Computed values

Within r2SCAN meta-GGA, La8RuIrPt2 in P2/m is found to have an energy above hull of 46 meV/atom, a cohesive energy of 5.35 eV/atom, a states at Fermi level of 0.79 per eV per atom, an unenhanced Sommerfeld coefficient of 22.3 mJ/(mol K²), a density of 7.51 g/cm³ and a formation energy with spin-orbit coupling of -0.647 eV/atom.